Calculations on VGaF6 (R-3) (+0.75% biaxial strain in the (0001) plane) with r²SCAN yield a net magnetic moment of 0.25 μB per atom.